Simulation summary

Ba7Fe(BO3)6 [R-3] by r2SCAN+U -> unit-cell volume (hexagonal axes, 96 atoms) 1419 Å³, volume per atom 14.78 Å³
VFeP [Pnma] by r2SCAN -> unit cell volume 135.2 Å³, number of formula units Z 4, volume per atom 11.27 Å³
Au3Ge [Fm-3m] by PET-OMat-S (machine-learned potential) -> volume of the unit cell (Z = 4) 291.3 Å³
Ti2Ta2Si3Ge [Pm] by PET-MAD-S 1.6 (machine-learned potential) -> cell volume 125.8 Å³, number of atoms in the cell 8, volume per atom 15.72 Å³
tetragonal HfNbPbTi [#99] by r2SCAN+SOC -> cell volume V 80.07 Å³, number of atoms in the cell 4, volume per atom 20.02 Å³
tetragonal Ba3Ge2 [#127] by r2SCAN -> unit-cell volume 370.4 Å³, number of formula units Z 2
W4MoO12 [P1] by r2SCAN+U -> unit cell volume 425.3 Å³, number of atoms in the cell 34
rhombohedral Au3S2Se4Y3 [#146] by r2SCAN -> cell volume (hexagonal axes, Z = 3) 945.0 Å³
TaNi6Si4 [P-6m2] by r2SCAN -> unit cell volume 128.7 Å³, number of formula units Z 1, volume per atom 11.70 Å³
rhombohedral As2Au3H3La3Sb [#146] by HSE06 -> cell volume V (hexagonal axes, 36 atoms) 699.5 Å³
rhombohedral F6IrPb [#148] by PBEsol -> cell volume (hexagonal axes) 381.9 Å³, number of formula units Z 3
monoclinic AgBaBr2I [#12] by PBEsol -> volume of the conventional unit cell (20 atoms) 695.5 Å³
MgIn2S4 [Imma] by B3LYP -> cell volume 645.1 Å³, number of atoms in the cell 28, volume per atom 23.04 Å³
tetragonal RhV2Zr2 [#139] by r2SCAN -> unit-cell volume (Z = 2) 172.8 Å³
zinc blende scandium mononitride [#216] by LDA -> volume of the conventional unit cell (8 atoms) 110.8 Å³
monoclinic Li2Se5Sr2Ti [#12] by PBEsol -> volume of the conventional unit cell (20 atoms) 458.3 Å³